formula, symmetry, functional, remark, K/μ, P-wave velocity V_P [km s⁻¹], transverse elastic wave velocity v_t [km s⁻¹], v_m [km s⁻¹], Debye temperature [K], κ_min [W/(m·K)]
SrAl2Si2, Pnma, r²SCAN, "metallic, and in good metals electrons carry most of the heat", 1.92, 6.10, 3.38, 3.77, 399, 0.91
Ga2InZn2, "I4/mmm, #139", r²SCAN, "metallic, and in good metals electrons carry most of the heat", 2.19, 3.77, 2.01, 2.24, 253, 0.62
CuYbSb, "P6_3/mmc, #194", r²SCAN, "metallic, and in good metals electrons carry most of the heat", 1.65, 3.57, 2.07, 2.29, 243, 0.54
europium monosilicide, "Cmcm, #63", r²SCAN, "metallic, and in good metals electrons carry most of the heat", 1.44, 4.18, 2.51, 2.77, 283, 0.60
Ga2IrTi5, "I4/mmm, #139", r²SCAN, "metallic, and in good metals electrons carry most of the heat", 2.18, 5.62, 3.00, 3.35, 400, 1.0
PtRhLa2, "Amm2, #38", r²SCAN, "metallic, and in good metals electrons carry most of the heat", 3.99, 3.42, 1.48, 1.68, 172, 0.42
AlInZnS4, "I-4, #82", r²SCAN, -, 1.81, 4.72, 2.66, 2.96, 311, 0.70
FeAgLaCaO6, "Pc, #7", r2SCAN+U, -, 2.25, 5.32, 2.81, 3.14, 400, 1.1
Ta2CrZn2O8, "P-1, #2", r2SCAN+U, -, 2.57, 5.07, 2.57, 2.88, 380, 1.1
PdNi3TiHf2As4, "Pm, #6", r²SCAN, "metallic, and in good metals electrons carry most of the heat", 2.08, 5.04, 2.73, 3.05, 362, 0.93
Rh4FeCuSe8, "F-43m, #216", r²SCAN, -, 2.51, 4.58, 2.34, 2.62, 288, 0.70
MgBa4Si2N6, "Fddd, #70", r²SCAN, -, 2.59, 4.86, 2.45, 2.75, 315, 0.80